DFT results

1. Ge2N2O in Cm, Cl substituting for O, 1 in 6: PBEsol cell length a 5.854 angstrom, unit-cell edge length b 9.647 angstrom, cell length c 5.189 angstrom, average nearest-neighbor distance at the 2-coordinate dopant site 2.351 angstrom, per-atom volume change ΔV/V_0 4.902 %
2. In8RhY2 in P4/mmm, #123: r2SCAN ρ_calc 7.73 g/cm³, energy above the convex hull of competing phases -2 meV/atom, energy of cohesion 3.53 eV/atom, DOS at the Fermi level 0.36 per eV per atom
3. Pd2LaGe2 in I4/mmm, #139: PET-OMAD-S (machine-learned potential) E_form -0.89 eV/atom
4. SnTc2Zr in Fm-3m, #225: r2SCAN maximum on-site magnetic moment 0.84 μ_B, μ_0M 0.29 T, Fermi-level spin polarization magnitude 62 %, min(E_non-FM) − E_FM 16 meV per magnetic atom
5. KCu3Se2 in P-3m1: r2SCAN+rVV10 total (electronic + ionic) dielectric constant 7.7
6. Hg3Ni2Te2Cl6 in P-3m1: r2SCAN ρ_calc 5.50 g/cm³, energy above the convex hull of competing phases 7 meV/atom, energy of cohesion 2.55 eV/atom
7. cubic perovskite ZnRbF3 in Pm-3m, #221, biaxially strained by +2% in the (110) plane: PBEsol total (electronic + ionic) dielectric constant 9.1
8. AlTbLi2 in Fm-3m, #225, temperature: 300, doping: 20: a constant relaxation time in PBEsol with spin-orbit coupling constant-relaxation-time thermoelectric power for 10²⁰ electrons/cm³ at 300 K -11 μV K⁻¹, Seebeck coefficient at 300 K and a hole concentration of 10²⁰ cm⁻³ in the constant relaxation time approximation -10 μV K⁻¹
9. Nb3Ta in Fm-3m, #225, (110) face, 11.7 Å thick film: WC+SOC workfunction 4.65 eV
10. alpha-Sn in Fd-3m, #227, under 4 GPa pressure: MS2 near-Fermi-level density of states (DOS, window half-width ≈ 0.2 eV) 0.019 states/eV per atom
11. cubic perovskite MgKCl3: r2SCAN+rVV10 ρ_calc 2.34 g/cm³, energy above the convex hull of competing phases 24 meV/atom, energy of cohesion 3.60 eV/atom; vs experimental value: MgKCl3 (phase not stated): density 2.2 g/cm³
12. β-Pd3Mg in Pm-3m, #221: LDA near-Fermi-level density of states (DOS, window half-width ≈ 0.2 eV) 0.960 states/eV per atom, mean magnitude of the group velocity on the Fermi surface 3.303 10⁵ m/s